| Formula | Space group | Method | Remark | Enthalpy of formation [eV atom⁻¹] |
|---|---|---|---|---|
| AlBNP | P3m1, #156 | LDA | - | -0.91 |
| Zr2TaC2N | P-3m1, #164 | GGA-PBE | doubtful: it includes the strain energy of another functional's geometry | -1.17 |
| RbPdP | P4/nmm, #129 | vdW-DF3-opt2 | - | -0.41 |
| Li4I3Br | Pm-3m | vdW-DF | doubtful: it includes the strain energy of another functional's geometry | -1.55 |
| BaTh2SeS4 | I4/mcm, #140 | r²SCAN | - | -2.27 |
| Li2PbSnS4 | I-42m | r²SCAN | - | -0.94 |
| Cd3PCl3 | P-3m1, #164 | GGA-PBE | - | -0.79 |
| AuO2 | I41/amd | MACE-MPA-0 (machine-learned potential) | doubtful: it includes the strain energy of another functional's geometry | 0.15 |
| Cu2HgI4 | P-42m, #111 | GGA-PBEsol | - | -0.38 |
| BaXeF8 | I-4, #82 | r²SCAN | - | -1.72 |
| Pd2AuSbSn | P3m1, #156 | GGA-PBE | doubtful: it includes the strain energy of another functional's geometry | -0.26 |
| KSnP | P6_3mc, #186 | LDA | - | -0.41 |
| Ba3Mg3Bi4 | I-43d, #220 | r2SCAN+rVV10 | - | -0.72 |
| Cd2MnUO6 | C2/c, #15 | r2SCAN+U | - | -2.30 |
| WOSCl6 | P1 | r2SCAN+rVV10 | - | -1.04 |
| Y4Co2Cu3 | P2/m, #10 | r²SCAN | - | -0.09 |